Computed values

crystal  symmetry  functional  result
YCuTe₂  Cm  HSE  volume of the conventional unit cell (Z = 2) 228.2 Å³; volume per atom 28.53 Å³
In₂CoNiSn₂  R3m  BEEF-vdW  volume of the conventional unit cell (hexagonal axes) 369.3 Å³; number of formula units Z 3; volume per atom 20.52 Å³
Na₃Cl₂I  P6̄m2  optB88-vdW  volume of the conventional unit cell 158.8 Å³; number of atoms in the cell 6
Ca₅SnTe₆  P3̄m1  HSE06+D3  volume of the conventional unit cell (Z = 1) 367.1 Å³
ScOBr (scandium oxybromide)  C2/m  vdW-DF2  volume of the conventional unit cell (24 atoms) 511.7 Å³; volume per atom 21.32 Å³
Ca6Mg2N  Fm-3m  HSE  volume of the conventional unit cell (36 atoms) 1112 Å³
MgPbZn2Te4  P-4m2  PBE+D3(BJ)  volume of the conventional unit cell (8 atoms) 268.5 Å³
Rb₂CsTeH  P4/mmm  HSE  volume of the conventional unit cell (Z = 1) 189.7 Å³; volume per atom 37.95 Å³
ScGaO₃  Cm  r²SCAN  volume of the conventional unit cell (20 atoms) 224.7 Å³
ZnCu₃O₄  Pm3̄m  r²SCAN+D3(BJ)  volume of the conventional unit cell (Z = 1) 73.56 Å³
Ru₃Al₂  P6̄m2  r²SCAN+rVV10  volume of the conventional unit cell (Z = 1) 76.66 Å³
Si2C  P42/ncm  r²SCAN  volume of the conventional unit cell 167.9 Å³; number of formula units Z 4